DFT results

## Fe3Co2Pd in P4/mmm
optB88-vdW results
remark: another spin order may be lower
total magnetic moment: 11.75 μB per formula unit